Simulation summary

optPBE-vdW run on cubic YPd7 (space group Fm-3m), point defect V_Pd^0 (next to 10 Pd and 2 Y), 32-site supercell finished: average DOS within approximately ±0.4 eV of the Fermi level = 1.046 states/eV per atom
r²SCAN with HSE06 band edges run on AuTl on amorphous SiO2 (remark: a learned potential made the glass; doubtful) finished: EF − Ev at the interface = 5.65 eV
r²SCAN run on Ba8PdPt2In (space group P2/m) finished: barium 5d density of states at the Fermi energy per eV per barium atom = 0.46, palladium 4d density of states at the Fermi energy per eV per palladium atom = 0.029, platinum 5d density of states at the Fermi energy per eV per platinum atom = 0.033, indium 5s density of states at the Fermi energy per eV per indium atom = 0.041, indium 5p density of states at the Fermi energy per eV per indium atom = 0.88
r²SCAN run on tetragonal La2Rh3IrSb4 (space group P-4m2) finished: elastic constant C11 = 173 GPa, elastic constant C12 = 82.1 GPa, elastic constant C13 = 111 GPa, elastic constant C33 = 181 GPa, elastic constant C44 = 45.9 GPa, elastic constant C66 = 29.6 GPa
r²SCAN+rVV10 run on triclinic ScVAsSe2 (space group P1) (remark: the magnetic order is undecided) finished: net magnetization = 0.07 μ_B/atom
r²SCAN run on monoclinic Cs2KNa2ReO6 (space group C2/m) finished: electron occupation of the 5p subshell per cesium atom = 5.9, mean energy of the filled cesium 5p states measured from the valence band edge = -7.42 eV, electron occupation of the 3p subshell per potassium atom = 6.0, mean energy of the filled potassium 3p states measured from the valence band edge = -12.57 eV, electron occupation of the 5d subshell per rhenium atom = 3.8, mean energy of the filled rhenium 5d states measured from the valence band edge = -4.31 eV
r²SCAN run on Ba3In7Ga4 (space group C2/m) finished: electron occupation of the 4s subshell per gallium atom = 1.3, mean energy of the filled gallium 4s states measured from the Fermi level = -6.00 eV, electron occupation of the 4p subshell per gallium atom = 2.3, mean energy of the filled gallium 4p states measured from the Fermi level = -2.64 eV
r²SCAN run on rhombohedral tellurium(VI) oxide (space group R-3c) finished: hole polaron binding energy (Fröhlich model) = 310 meV, binding energy Eb of the Frohlich electron polaron = 101 meV